Calculated properties

Ga2 Li2 S3 Se1 (C2); TASK; mean electron mass: 0.57 electron masses
C5 N4 (R3c), at 1 GPa; rVV10; lowest optical phonon at the zone centre (negative if imaginary): 66.22 cm⁻¹
La3Mg3Ru2 (C2/m); DFT (r2SCAN); shear modulus: 20.7 GPa; Young's modulus: 53.8 GPa; Poisson ratio: 0.30; density: 5.56 g/cm³; hydrostatic bulk modulus: 44.1 GPa; universal anisotropy index: 0.64
As4 Ge1 Si1 Zn2 (I-4); r2SCAN+rVV10; net moment: 0.00 μB per atom
gallium arsenide (110) on top of AlGaAs2 (100) [zincblende (110)]; r2SCAN+rVV10 with HSE06 band edges; valence offset (film less substrate): 0.302 eV; conduction offset (film less substrate): -0.142 eV [measured: the interface of GaAs with Ga0.5Al0.5As: valence band offset 210 meV (in size, deduced from two-dimensional hole gas at modulation-doped heterojunction)]
Ba1 Mn1 Ni1 P2 (I-4m2), shear strain of +4.5% between the [001] and [100] directions; hybrid DFT (HSE06); calculated band gap: 0.00 eV
Al1 Sc1 Si1 (Cmcm); DFT (r2SCAN); interband ε2 (0.5 eV): 19; interband ε2 (0.75 eV): 26; interband ε2 (1 eV): 34; interband ε2 (1.25 eV): 29; interband ε2 (1.5 eV): 26; interband ε2 (2 eV): 24
Ga1 Sn4 Te5 (Immm); r2SCAN+rVV10; nearest neighbours (Ga–Te): 3.05 Å; nearest neighbours (Sn–Te): 3.10 Å
Al1 Ge3 Ti2 (Amm2), spin-orbit: if heavy; phonons alone in r2SCAN, at 300 K; phonon-limited resistivity at 300 K in r2SCAN, with any correction for spin-orbit coupling: 23.28 μΩ cm; mean free path of electrons at 300 K in r2SCAN, with any correction for spin-orbit coupling: 11.0 nm
Al1 Lu1 O3 (Pnma), hole carriers; r2SCAN + SOC (remark: The holes are so heavy that they may hop rather than move in bands, which the calculation assumes); Seebeck coefficient at 900 K (doping 1e+18 per cm³): 909 μV/K; Seebeck coefficient at 900 K (doping 1e+19 per cm³): 710 μV/K; Seebeck coefficient at 900 K (doping 1e+20 per cm³): 512 μV/K; Seebeck coefficient at 900 K (doping 1e+21 per cm³): 314 μV/K
Ge2 In1 Pd7 (I4/mmm); DFT (r2SCAN); bulk modulus: 158 GPa
Nb1 Sc5 (Cmmm); DFT (r2SCAN); nearest neighbours (Sc–Nb): 3.10 Å; nearest neighbours (Sc–Sc): 3.11 Å
Au6 Cu3 Ga2 (P-1), neutral Au antisite on the Ga site (Au_{Ga}), 33 atoms per supercell; DFT (r2SCAN); mean outward shift of the defect site's first shell of neighbours: 0.052 Å; largest shift of a host atom: 0.365 Å
Er2Fe3Ga (R-3m); DFT (r2SCAN); shear modulus: 59 GPa; Young's modulus: 147 GPa
Ba1 Ir1 La2 O8 (P2/m), for T = 600 K; DFT (r2SCAN); lattice thermal conductivity within one 100 nm grain (a): 1.5 W/(m K); lattice thermal conductivity within one 100 nm grain (b): 1.9 W/(m K); lattice thermal conductivity within one 100 nm grain (c): 1.2 W/(m K)
Bi3 K3 S8 Ti1 (R-3m); r2SCAN + SOC; r2SCAN gap with the coupling: 1.31 eV